Crystal, Space group, Functional, Volume per atom [Å3/atom]
rhombohedral Ti4Nb3Ga, R-3m, PBE, 17.1